Simulation summary

compound  space group  system  theory  remark  result
Al₄Sr  #139  (110) facet  r2SCAN+rVV10  -  surface energy per unit area 1.04 J m⁻²
V(PO4)(OH)  C2/c  -  r2SCAN  the magnetic order is undecided  maximum on-site magnetic moment 0.82 μ_B; magnetization 0.14 T; FM stabilisation energy against the most favourable competing order 1 meV per magnetic atom
HfLi₂P₂  #164  -  r2SCAN+rVV10  -  crystallographic density Dx 5.08 g/cc; energy above the lowest-energy combination of other phases -33 meV/atom; energy of cohesion 4.46 eV per atom; electronic density of states at the Fermi level N(EF) 0.03 per eV per atom
Co₂Rb₂O₅  #12  -  r2SCAN+U  -  crystallographic density Dx 4.44 g/cc; electronic density of states at the Fermi level N(EF) 0.17 per eV per atom
Th₃SiP₈O₂₈  #1  -  r2SCAN, of the electrons alone, at long wavelengths  -  refractive index (RI) 1.641; birefringence 0.008
niobium arsenide (NbAs)  #109  -  PET-OMAD-S (machine-learned potential)  -  Hill-averaged shear modulus GH 75.48 GPa; E_Hill 194.8 GPa; elastic tensor component C11 242.3 GPa; elastic tensor component C12 146.3 GPa; elastic tensor component C13 110.3 GPa; elastic tensor component C33 195.9 GPa
LaAgPb2  P4/nmm  -  PET-OMAD-S (machine-learned potential)  -  E_f -0.38 eV per atom
Zr3Al  Pm-3m  at 8 GPa  LDA  -  density of states N(E) averaged over approximately EF ± 0.2 eV 0.652 states/eV per atom; average electron speed at the Fermi level 3.916 10⁵ m/s